Computed values

monoclinic SrY2Te4 (space group P2/m, monoclinic) by r2SCAN+rVV10 => total spin moment 0.00 μB/formula unit
monoclinic MnO(SeO4) (space group C2/c, monoclinic) by r2SCAN+U+rVV10 => total magnetic moment per formula unit 0.00 μB